Simulation summary

compound, space group, case, theory, calculated bandgap [eV], observed
zinc selenide ZnSe, -, +3% biaxial strain in the (110) plane, GW (G0W0 from PBE), 1.96, "unstrained ZnSe (F-43m): band gap 2.67 eV (300 K, direct)"
rubidium platinum carbide Rb₂PtC₂, P-3m1, +1.5% biaxial strain in the (0001) plane, PBEsol, 0.99, -
GeO₂, Pna2₁, -, r²SCAN+rVV10, 4.36, "GeO2 (rutile, P42/mnm): band gap 4.68 eV"
cobalt manganese oxide CoMnO₂, P2₁/c, -, HSE06, 1.93, -